First-principles data

## CdCsLiSe2 in C2
DFT-HSE06 results
unit cell volume (10 atoms): 290.4 Å³

## MoP3TaW in Amm2
DFT-PBEsol results
unit cell volume: 175.9 Å³
number of atoms in the cell: 12

## Cu6Sn in R-3m
DFT-r2SCAN results
unit cell volume (hexagonal axes, 21 atoms): 272.4 Å³

## Cd2O7PV in Cm
DFT-r2SCAN results
unit cell volume: 291.5 Å³
number of formula units Z: 2

## ZrTiS6 in Pm
r²SCAN+D3(BJ) results
unit cell volume: 157.3 Å³
number of formula units Z: 1
volume per atom: 19.66 Å³

## Ag(BF4)F in P4/n
r²SCANh results
unit cell volume: 176.7 Å³
number of atoms in the cell: 14
volume per atom: 12.62 Å³

## O6Ru2V in Cmmm
SevenNet-l3i5 (machine-learned potential) results
remark: doubtful: it relaxed to a cell whose proportions differ from the given one's by over 8%
unit cell volume: 384.3 Å³
number of formula units Z: 4

## Cl3CuRb in I4/mmm
DFT-r2SCAN results
unit cell volume (Z = 4): 483.9 Å³